Computed values

At the HSEsol level, tetragonal MgNi$_2$IrB (P4/mmm) shows a volume of the unit cell of 58.63 Å³, a number of atoms in the cell of 5 and a volume per atom of 11.73 Å³. According to PET-MAD-S 1.6 (machine-learned potential), NbIr3Al2 (P4/mmm) has a cell volume (Z = 1) of 86.05 Å³. According to DFT-r2SCAN, rhombohedral InNi$_2$PbO$_6$ (R3) has a cell volume (hexagonal axes, 30 atoms) of 332.4 Å³. At the r2SCAN+D4 level, triclinic Al$_2$Hg$_3$Cl$_8$ (P-1) shows a unit cell volume of 353.3 Å³, a number of atoms in the cell of 13 and a volume per atom of 27.18 Å³. According to SevenNet-l3i5 (machine-learned potential), orthorhombic Cu$_2$RbI$_3$ (Pnma) has a unit cell volume of 864.8 Å³ and a number of formula units Z of 4. At the PET-OMat-S (machine-learned potential) level, rhombohedral Sn$_3$PO$_4$F$_3$ (R3) shows a conventional cell volume (hexagonal axes, Z = 3) of 620.2 Å³. At the DFT-r2SCAN level, cubic Re$_2$CuLiO$_8$ (F-43m) shows a conventional cell volume of 641.8 Å³ and a number of atoms in the cell of 48. At the DFT-r2SCAN level, AcTaO4 (P21/c) shows a cell volume of 343.9 Å³ and a number of formula units Z of 4. According to r2SCAN+rVV10, tetragonal Ba$_4$P$_2$O (I4/mmm) has a cell volume of 438.5 Å³ and a number of formula units Z of 2. According to PET-MAD-S 1.6 (machine-learned potential), Cu3GeN (Pm-3m) has a unit cell volume of 60.29 Å³ and a number of atoms in the cell of 5. At the DFT-r2SCAN level, monoclinic PdHfSi (C2/m) shows a conventional cell volume (Z = 4) of 193.1 Å³. According to DFT-PBE, orthorhombic Cs$_2$SiP$_2$ (Ibam) has a unit cell volume of 686.0 Å³ and a number of atoms in the cell of 20.